Calculated properties

## Sr3Ag7Ga2 (R-3m)
r²SCAN results
E_above_hull: 93 meV per atom
atomisation energy per atom: 2.82 eV per atom
density of states at the Fermi energy: 0.53 per eV per atom
unrenormalised electronic heat capacity coefficient: 15.1 mJ/(mol K²)
D_calc: 7.16 g/cm³

## SrNb2O4 (Pbcm, No. 57)
r2SCAN, quasi-harmonic to first order, at constant pressure, with the electrons' part, if any results
r2SCAN-calculated heat capacity Cp at 300 K: 134.4 J/(mol K)

## ZrV3B4 (Pmm2, No. 25)
r²SCAN results
E_above_hull: 111 meV per atom
atomisation energy per atom: 6.34 eV per atom
density of states at the Fermi energy: 0.31 per eV per atom
unrenormalised electronic heat capacity coefficient: 5.84 mJ/(mol K²)
D_calc: 5.88 g/cm³

## La3RuIn3Ge2 (P-62m, No. 189)
r²SCAN results
E_above_hull: 6 meV per atom
atomisation energy per atom: 4.42 eV per atom
density of states at the Fermi energy: 0.44 per eV per atom
unrenormalised electronic heat capacity coefficient: 9.45 mJ/(mol K²)
D_calc: 7.53 g/cm³

## ZrMoN2 (P-6m2)
PET-OMAD-S (machine-learned potential) results
entropy at 298.15 K: 76.36 J/(mol K)

## K3Tl2O4 (C2/c)
r²SCAN results
E_above_hull: 90 meV per atom
atomisation energy per atom: 3.11 eV per atom
density of states at the Fermi energy: 0.19 per eV per atom
unrenormalised electronic heat capacity coefficient: 4.05 mJ/(mol K²)
D_calc: 5.19 g/cm³
formation energy per atom including spin-orbit coupling: -1.087 eV per atom

## Ca2Cu2In (C2/c)
r²SCAN results
E_above_hull: 28 meV per atom
atomisation energy per atom: 3.16 eV per atom
density of states at the Fermi energy: 0.60 per eV per atom
unrenormalised electronic heat capacity coefficient: 7.05 mJ/(mol K²)
D_calc: 4.80 g/cm³

## CoRh2Pt (I-4m2, No. 119)
PBEsol+DMFT results
coefficient of the T-linear term in the electronic heat capacity: 37.856 mJ/(mol K²)